DFT results

Task: estimate the PBEsol result for NaSrP in F-43m.
Answer: bulk modulus K 35 GPa

Q: What does PET-MAD-S 1.6 (machine-learned potential) give for RbBa₂TlI₆ in R3?
A: The bulk modulus K is 12 GPa.

Task: estimate the r2SCAN result for MgAgAuIn in F-43m.
Answer: bulk modulus K 91 GPa

Q: What does r2SCAN give for Nb₃Ru₅Co₄ in Pmmm?
A: The bulk modulus K is 272 GPa.

Q: What does r2SCAN give for CaLa₃Si₈ in P-4m2?
A: The bulk modulus K is 77 GPa.

Task: estimate the r2SCAN result for Ba₃SrPd₈ in R3m.
Answer: bulk modulus K 83 GPa

Q: What does r2SCAN give for CdZn₄Se₃Te₂ in Cm?
A: The bulk modulus K is 55 GPa.

Task: estimate the PBEsol result for Cu₃VSSe₃ in R3m.
Answer: bulk modulus K 44 GPa

Task: estimate the r2SCAN+rVV10 result for skutterudite RhAs₃.
Answer: bulk modulus K 133 GPa
Experiment gives it a bulk modulus of 130 GPa (skutterudite).

Q: What does r2SCAN+rVV10 give for C₈H₁₀BaN₂O₇ in C2/c?
A: The bulk modulus K is 33 GPa.

Q: What does r2SCAN+rVV10 give for C₈H₁₆Cl₂CuHg₂N₈ in P-1?
A: The bulk modulus K is 14 GPa.

Task: estimate the PBEsol result for SrRhCoSi2 in I-4m2.
Answer: bulk modulus K 99 GPa

Q: What does r2SCAN+rVV10 give for KYbSe2 in R-3m?
A: The bulk modulus K is 40 GPa.

Q: What does r2SCAN give for TaNbPd₆ in Pmm2?
A: The bulk modulus K is 220 GPa.

Q: What does r2SCAN give for TaNiPt₂ in Pmmn?
A: The bulk modulus K is 271 GPa.

Q: What does PBEsol give for La₉Co₂Bi₉ in I4/mmm?
A: The bulk modulus K is 56 GPa.

Task: estimate the r2SCAN+rVV10 result for rock salt ErSb.
Answer: bulk modulus K 69 GPa

Q: What does r2SCAN+rVV10 give for Si2C2H3Cl5 in P-1?
A: The bulk modulus K is 10 GPa.

Q: What does r2SCAN give for Co₃GaC in Pm-3m?
A: The bulk modulus K is 220 GPa.

Task: estimate the r2SCAN result for La₄Pd₅Au₂ in P2/m.
Answer: bulk modulus K 89 GPa

Task: estimate the r2SCAN result for CdZn₃Te₄ in I-42m.
Answer: bulk modulus K 47 GPa

Q: What does r2SCAN give for Cu₁₂Sb₃AsS₁₆ in Amm2?
A: The bulk modulus K is 78 GPa.

Task: estimate the PBEsol result for HfTiIr₂Cu₂Ga₂ in P-4m2.
Answer: bulk modulus K 192 GPa

Q: What does r2SCAN give for Sr₂CuMnO₃S in P4/nmm?
A: The bulk modulus K is 101 GPa.